Simulation summary

r²SCAN+U run on Rb3NiNp2O9 (P-3m1) finished: electronic density of states N(EF) with SO coupling = 0.74 per eV per atom
r²SCAN+rVV10 with HSE06 band edges run on P6/mmm YCu5(10-10) on Pm-3m SrTiO3(100) (remark: this method failed a lab check: a barrier's change between two metals on one substrate) finished: barrier height ΦBn = 0.10 eV, barrier height ΦBp = 3.23 eV
r2SCAN meta-GGA run on Sn0.933C0.067 (Fd-3m), chemically disordered alloy finished: average volume per atom = 32 Å^3/atom
HSE06 hybrid DFT run on CdS (P63mc), Dy replacing Cd, 2b site (1/3, 2/3, 0.17) (remark: 4f levels left out) finished: (0/1+) CTL above the VBM = 2.14 eV, (0/1+) CTL below the CBM = 0.03 eV
HSE06 hybrid DFT run on Y6CoBr10 (P-1) finished: calculated energy band gap = 0.8 eV
r²SCAN+rVV10 run on Cu2MgGeTe4 (I-42m) finished: phonon cutoff frequency = 274 cm-1, highest zone-center longitudinal optical phonon frequency = 274 cm-1, phonon band centre = 138 cm-1, Debye temperature from the mean phonon frequency = 264 K, largest gap in the phonon spectrum = 33 cm-1, phonon zero-point energy EZP = 25.6 meV atom⁻¹
r2SCAN meta-GGA run on Dy3Ag4Sn4 (Immm) finished: worst-axis resistivity scaling figure of merit ρ0 × λ = 67.0 ×10⁻¹⁶ Ω m²
r²SCAN-L run on Ga3P2As (P3m1), -3% biaxial strain in the (0001) plane finished: average volume per atom = 20 Å^3/atom
r2SCAN meta-GGA run on Mg2Ag3Al2 (C2/m) finished: B0 = 78 GPa
r²SCAN+U run on CuGaF5 (Immm) finished: net magnetic moment μ = 0.0 μ_B/atom
r²SCAN shifted to the HSE06 gap run on Tl2CdZnF6 (P4/mmm) finished: RI (long-wavelength limit) = 1.78, electronic contribution to the dielectric constant = 3.18, index of refraction at 589 nm = 1.82, birefringence in the long-wavelength limit = 0.003, birefringence value (Δn) at λ = 589 nm = 0.004, reciprocal dispersive power = 34
r²SCAN+rVV10 run on (010) C6H6CuN5 surface (Pmmn), terminated by 2 H (out of NH2), with C, H, C, N (out of NH2), CuC2N3, NH2, C, C, H, H, C, C and NH2 beneath finished: isotropic surface stress f (tensile positive) = -0.2 N/m
r²SCAN and HSE06 run on Ca2AgCuF8 (P-1) finished: maximum polar LO phonon wavenumber = 550 cm-1
MACE-MPA-0 (machine-learned potential) run on SrMg2Hf2O7 (I4/mmm) finished: lowest ω_opt(Γ) (< 0 if imaginary) = -61.41 cm-1
anisotropic Eliashberg theory in r²SCAN run on Rh2P (Fm-3m) finished: superconducting transition temperature from anisotropic Eliashberg theory with the r2SCAN functional = 0.0 K; vs lab value: superconducting temperature = 1.3 K (C1)
r²SCAN+rVV10 run on Hg9O2F14 (P-3) finished: 5d-projected electron count per Hg site in the occupied bands = 9.9, occupied Hg 5d band center relative to the valence band maximum = -4.09 eV, 2p-projected electron count per O site in the occupied bands = 5.1, occupied O 2p band center relative to the valence band maximum = -2.67 eV, 2p-projected electron count per F site in the occupied bands = 5.7, occupied F 2p band center relative to the valence band maximum = -2.83 eV